Calculated properties

## cubic zirconium oxysulfide
r2SCAN+rVV10 results
density: 4.98 g/cm³
energy above competing phases: -46 meV/atom
cohesive energy: 6.81 eV/atom
measured: density 4.87 g/cm³ (cubic)

## RbGaSi2O6 in C222_1, no. 20
r2SCAN results
density: 3.23 g/cm³
cohesive energy: 5.70 eV/atom

## CoAl(BO3)2 in R-3, no. 148
PBE results
density: 4.16 g/cm³
energy above competing phases: 77 meV/atom
cohesive energy: 6.10 eV/atom

## TiBeGe in I4/mmm, no. 139
r2SCAN results
density: 5.33 g/cm³
cohesive energy: 4.55 eV/atom
states at Fermi level: 0.40 per eV per atom

## Na4Ti11O24 in C2/m, no. 12
r2SCAN results
density: 3.54 g/cm³
energy above competing phases: 3 meV/atom
cohesive energy: 6.32 eV/atom

## monoclinic silicon arsenide
r2SCAN results
density: 3.54 g/cm³
energy above competing phases: -39 meV/atom
cohesive energy: 3.89 eV/atom
measured: density 3.76 g/cm³

## Mg5Ni2Si4 in C2/m, no. 12
r2SCAN results
density: 3.24 g/cm³
energy above competing phases: 112 meV/atom
cohesive energy: 3.53 eV/atom
states at Fermi level: 0.43 per eV per atom

## lithium manganese orthosilicate in I-42m, no. 121
r2SCAN results
density: 3.23 g/cm³
energy above competing phases: 16 meV/atom
cohesive energy: 5.34 eV/atom